First-principles data

When CrC₇O₅NHF₂ (space group P1̄, no. 2) is calculated with r²SCAN+rVV10, the cell volume (Z = 2) is 443.7 Å³ and the volume per atom is 13.05 Å³. When CrPTe$_3$ (space group C2/m) is calculated with rev-vdW-DF2, the cell volume is 539.4 Å³, the number of atoms in the cell is 20 and the volume per atom is 26.97 Å³.